First-principles data

CuYBaSe3 [Cmcm, No. 63], bands: hse06, direction: fastest, kelvin: 300, field: 100, length: 50, mass: 0.44 by ensemble Monte Carlo (on r²SCAN's valleys corrected by HSE06, with an input set by hand) (remark: with an input chosen by hand) → average electron velocity over the first 50 nm at 100 kV/cm 0.43 10⁷ cm/s, MC-simulated electron mobility μn along the applied field 46 cm²/Vs
Ta2Ca4O9 [P-3c1, No. 165], electrons as charge carriers by r²SCAN+SOC (remark: The electrons are so heavy that they may hop rather than move in bands, which the calculation assumes) → Seebeck coefficient S at T = 900 K and doping concentration 1e+18 cm⁻³ -855 uV/K, Seebeck coefficient S at T = 900 K and doping concentration 1e+19 cm⁻³ -656 uV/K, Seebeck coefficient S at T = 900 K and doping concentration 1e+20 cm⁻³ -458 uV/K, Seebeck coefficient S at T = 900 K and doping concentration 1e+21 cm⁻³ -259 uV/K
K2TeBr4 [I4/mmm, No. 139] by r²SCAN+rVV10 shifted to the HSE06 gap → theoretical offset of the absorption onset above the band gap 0.26 eV, threshold energy for direct absorption of 10 per micrometer 3.96 eV, linear absorption coefficient (direct transitions, 589 nm) 0.00 per μm, ideal solar cell efficiency η (thickness L = 0.5 μm, direct absorption) 5.3 %
BiAu4Mn [P4/mmm, No. 123] by r²SCAN+SOC → magnetocrystalline anisotropy energy per unit volume -3.74 MJ/m³, magnetocrystalline anisotropy (MCA) -2.7 meV per magnetic atom, spin part of the magnetisation 0.45 T